With DFT (r2SCAN), we obtain for YIrAgAl$_5$ (C2/m) (+1% uniaxial strain along [010]) a longest Ag bond length in the first coordination shell of 2.763 Å and an average Poisson strain of -0.329 %.

With DFT (r2SCAN), we obtain for Ag4Al3 (Immm) (-1% biaxial strain in the (001) plane) a longest Ag bond length in the first coordination shell of 2.950 Å and a strain component in the direction normal to (001) of 0.949 %.